DFT results

We ran PET-MAD-S 1.6 (machine-learned potential) on rocksalt ScS ((111)-plane biaxial strain: +1%) and found that its lowest optical phonon at the zone centre (negative if imaginary) is 316.7 cm⁻¹. In experiments on B (phase not stated), the thermal conductivity is 28.6 W/(m K) (polycrystal, 293 K) and the thermal conductivity is 27 W/(m K) (crystalline). We ran GGA-PBEsol on α-rhombohedral B and found that its lowest optical phonon at the zone centre (negative if imaginary) is 489.1 cm⁻¹, its mean lattice thermal conductivity at 300 K is 114.1 W/(m K), its lattice thermal conductivity across the c axis at 300 K is 88.57 W/(m K), its lattice thermal conductivity along the c axis at 300 K is 165.1 W/(m K) and its mean lattice thermal conductivity at 300 K with a single isotope of each element is 133.1 W/(m K).